First-principles data

At the r2SCAN level, tetragonal LaRh2B2C (I4/mmm, no. 139) shows a phonon free energy F_ph(50 K) of 64 meV/atom, a phonon free energy F_ph(100 K) of 61 meV/atom, a phonon free energy F_ph(200 K) of 50 meV/atom, a phonon free energy F_ph(298 K) of 30 meV/atom, a phonon free energy F_ph(600 K) of -68 meV/atom and a phonon free energy F_ph(1000 K) of -253 meV/atom.
At the r2SCAN+U level, monoclinic RbCr(C2O4)2·2H2O (C2/m, no. 12) shows a phonon free energy F_ph(50 K) of 147 meV/atom, a phonon free energy F_ph(100 K) of 145 meV/atom, a phonon free energy F_ph(200 K) of 136 meV/atom, a phonon free energy F_ph(298 K) of 123 meV/atom, a phonon free energy F_ph(600 K) of 54 meV/atom and a phonon free energy F_ph(1000 K) of -82 meV/atom.
At the r2SCAN level, monoclinic Cu3In3O8 (copper indium oxide) (P2_1/c, no. 14) shows a phonon free energy F_ph(50 K) of 62 meV/atom, a phonon free energy F_ph(100 K) of 61 meV/atom, a phonon free energy F_ph(200 K) of 51 meV/atom, a phonon free energy F_ph(298 K) of 34 meV/atom, a phonon free energy F_ph(600 K) of -55 meV/atom and a phonon free energy F_ph(1000 K) of -229 meV/atom.
At the r2SCAN level, Au2Al (Pnma) shows a phonon free energy F_ph(50 K) of 22 meV/atom, a phonon free energy F_ph(100 K) of 15 meV/atom, a phonon free energy F_ph(200 K) of -13 meV/atom, a phonon free energy F_ph(298 K) of -53 meV/atom, a phonon free energy F_ph(600 K) of -217 meV/atom and a phonon free energy F_ph(1000 K) of -494 meV/atom.
At the r2SCAN+rVV10 level, triclinic GeTeSe (P1, no. 1) shows a phonon free energy F_ph(50 K) of 24 meV/atom, a phonon free energy F_ph(100 K) of 17 meV/atom, a phonon free energy F_ph(200 K) of -10 meV/atom, a phonon free energy F_ph(298 K) of -48 meV/atom, a phonon free energy F_ph(600 K) of -209 meV/atom and a phonon free energy F_ph(1000 K) of -481 meV/atom.
According to r2SCAN+rVV10, monoclinic AgCrP2Se6 (C2, no. 5) has a phonon free energy F_ph(50 K) of 34 meV/atom, a phonon free energy F_ph(100 K) of 29 meV/atom, a phonon free energy F_ph(298 K) of -24 meV/atom, a phonon free energy F_ph(600 K) of -163 meV/atom and a phonon free energy F_ph(1000 K) of -406 meV/atom.
According to r2SCAN, trigonal cesium nitrite (P3_121, no. 152) has a phonon free energy F_ph(50 K) of 65 meV/atom, a phonon free energy F_ph(100 K) of 58 meV/atom, a phonon free energy F_ph(200 K) of 33 meV/atom, a phonon free energy F_ph(298 K) of 0.0 meV/atom, a phonon free energy F_ph(600 K) of -140 meV/atom and a phonon free energy F_ph(1000 K) of -378 meV/atom.
According to r2SCAN, orthorhombic strontium azide (Fddd, no. 70) has a phonon free energy F_ph(50 K) of 105 meV/atom, a phonon free energy F_ph(100 K) of 103 meV/atom, a phonon free energy F_ph(200 K) of 91 meV/atom, a phonon free energy F_ph(298 K) of 72 meV/atom, a phonon free energy F_ph(600 K) of -18 meV/atom and a phonon free energy F_ph(1000 K) of -187 meV/atom.
According to r2SCAN+rVV10, monoclinic Ba4TeSeS2 (P2/m, no. 10) has a phonon free energy F_ph(50 K) of 19 meV/atom, a phonon free energy F_ph(100 K) of 12 meV/atom, a phonon free energy F_ph(200 K) of -16 meV/atom, a phonon free energy F_ph(298 K) of -55 meV/atom, a phonon free energy F_ph(600 K) of -221 meV/atom and a phonon free energy F_ph(1000 K) of -501 meV/atom.
According to r2SCAN, orthorhombic Cu2SnSe2S (Cmc2_1, no. 36) has a phonon free energy F_ph(50 K) of 27 meV/atom, a phonon free energy F_ph(100 K) of 22 meV/atom, a phonon free energy F_ph(200 K) of 0.0 meV/atom, a phonon free energy F_ph(298 K) of -34 meV/atom, a phonon free energy F_ph(600 K) of -180 meV/atom and a phonon free energy F_ph(1000 K) of -433 meV/atom.
According to r2SCAN+rVV10, tetragonal Sr2CuO2I2 (I4/mmm, no. 139) has a phonon free energy F_ph(50 K) of 34 meV/atom, a phonon free energy F_ph(100 K) of 30 meV/atom, a phonon free energy F_ph(200 K) of 10 meV/atom, a phonon free energy F_ph(298 K) of -20 meV/atom, a phonon free energy F_ph(600 K) of -155 meV/atom and a phonon free energy F_ph(1000 K) of -392 meV/atom.
At the r2SCAN level, Ti2O(PO4)2 (C2/m) shows a phonon free energy F_ph(50 K) of 93 meV/atom, a phonon free energy F_ph(100 K) of 92 meV/atom, a phonon free energy F_ph(200 K) of 86 meV/atom, a phonon free energy F_ph(298 K) of 74 meV/atom, a phonon free energy F_ph(600 K) of 6 meV/atom and a phonon free energy F_ph(1000 K) of -135 meV/atom.
At the r2SCAN+rVV10 level, tetragonal thorium nitride iodide (P4/nmm, no. 129) shows a phonon free energy F_ph(50 K) of 41 meV/atom, a phonon free energy F_ph(100 K) of 36 meV/atom, a phonon free energy F_ph(200 K) of 15 meV/atom, a phonon free energy F_ph(298 K) of -16 meV/atom, a phonon free energy F_ph(600 K) of -149 meV/atom and a phonon free energy F_ph(1000 K) of -384 meV/atom.
According to r2SCAN, MgTaN2 (I41/amd) has a phonon free energy F_ph(50 K) of 72 meV/atom, a phonon free energy F_ph(100 K) of 71 meV/atom, a phonon free energy F_ph(200 K) of 63 meV/atom, a phonon free energy F_ph(298 K) of 49 meV/atom, a phonon free energy F_ph(600 K) of -29 meV/atom and a phonon free energy F_ph(1000 K) of -188 meV/atom.
At the r2SCAN level, Na2CuScF7 (Pnma) shows a phonon free energy F_ph(50 K) of 48 meV/atom, a phonon free energy F_ph(100 K) of 46 meV/atom, a phonon free energy F_ph(200 K) of 33 meV/atom, a phonon free energy F_ph(298 K) of 12 meV/atom, a phonon free energy F_ph(600 K) of -95 meV/atom and a phonon free energy F_ph(1000 K) of -293 meV/atom.
At the r2SCAN level, cubic TaRhGe (tantalum rhodium germanide) (F-43m, no. 216) shows a phonon free energy F_ph(50 K) of 33 meV/atom, a phonon free energy F_ph(100 K) of 30 meV/atom, a phonon free energy F_ph(200 K) of 14 meV/atom, a phonon free energy F_ph(298 K) of -13 meV/atom, a phonon free energy F_ph(600 K) of -139 meV/atom and a phonon free energy F_ph(1000 K) of -365 meV/atom.
At the r2SCAN level, orthorhombic rubidium tetrafluoroaluminate (Pmmn, no. 59) shows a phonon free energy F_ph(50 K) of 56 meV/atom, a phonon free energy F_ph(100 K) of 53 meV/atom, a phonon free energy F_ph(200 K) of 40 meV/atom, a phonon free energy F_ph(298 K) of 19 meV/atom, a phonon free energy F_ph(600 K) of -84 meV/atom and a phonon free energy F_ph(1000 K) of -277 meV/atom.
At the r2SCAN+rVV10 level, orthorhombic potassium cadmium trichloride (Pnma, no. 62) shows a phonon free energy F_ph(50 K) of 24 meV/atom, a phonon free energy F_ph(100 K) of 19 meV/atom, a phonon free energy F_ph(200 K) of -5 meV/atom, a phonon free energy F_ph(298 K) of -40 meV/atom, a phonon free energy F_ph(600 K) of -191 meV/atom and a phonon free energy F_ph(1000 K) of -451 meV/atom.
At the r2SCAN+rVV10 level, orthorhombic BaLaAgSe2S (Cmcm, no. 63) shows a phonon free energy F_ph(50 K) of 22 meV/atom, a phonon free energy F_ph(100 K) of 16 meV/atom, a phonon free energy F_ph(200 K) of -10 meV/atom, a phonon free energy F_ph(298 K) of -47 meV/atom, a phonon free energy F_ph(600 K) of -205 meV/atom and a phonon free energy F_ph(1000 K) of -474 meV/atom.
At the r2SCAN level, monoclinic SrMgP3O2N5 (P2_1/c, no. 14) shows a phonon free energy F_ph(50 K) of 101 meV/atom, a phonon free energy F_ph(100 K) of 100 meV/atom, a phonon free energy F_ph(200 K) of 94 meV/atom, a phonon free energy F_ph(298 K) of 82 meV/atom, a phonon free energy F_ph(600 K) of 18 meV/atom and a phonon free energy F_ph(1000 K) of -118 meV/atom.
According to r2SCAN, beta-lithium orthovanadate has a phonon free energy F_ph(50 K) of 80 meV/atom, a phonon free energy F_ph(100 K) of 79 meV/atom, a phonon free energy F_ph(200 K) of 73 meV/atom, a phonon free energy F_ph(298 K) of 61 meV/atom, a phonon free energy F_ph(600 K) of -10 meV/atom and a phonon free energy F_ph(1000 K) of -158 meV/atom.
According to r2SCAN, kappa-Ga2O3 (Pna21) has a phonon free energy F_ph(50 K) of 72 meV/atom, a phonon free energy F_ph(100 K) of 71 meV/atom, a phonon free energy F_ph(200 K) of 63 meV/atom, a phonon free energy F_ph(298 K) of 49 meV/atom, a phonon free energy F_ph(600 K) of -31 meV/atom and a phonon free energy F_ph(1000 K) of -191 meV/atom.
According to r2SCAN, orthorhombic Sr4MgSi2N6 (Fddd, no. 70) has a phonon free energy F_ph(50 K) of 68 meV/atom, a phonon free energy F_ph(100 K) of 66 meV/atom, a phonon free energy F_ph(200 K) of 56 meV/atom, a phonon free energy F_ph(298 K) of 38 meV/atom, a phonon free energy F_ph(600 K) of -52 meV/atom and a phonon free energy F_ph(1000 K) of -227 meV/atom.
At the r2SCAN+U level, orthorhombic MnVSbO6 (Pbcn, no. 60) shows a phonon free energy F_ph(50 K) of 74 meV/atom, a phonon free energy F_ph(100 K) of 73 meV/atom, a phonon free energy F_ph(200 K) of 66 meV/atom, a phonon free energy F_ph(298 K) of 52 meV/atom, a phonon free energy F_ph(600 K) of -25 meV/atom and a phonon free energy F_ph(1000 K) of -182 meV/atom.